Simulation summary

Task: estimate the r²SCAN result for Ti2MoAlC2 (space group No. 186).
Answer: energy of formation -0.76 eV/atom

Q: What does r²SCAN give for Pd5BiTe (space group No. 123)?
A: The energy of formation is -0.24 eV/atom.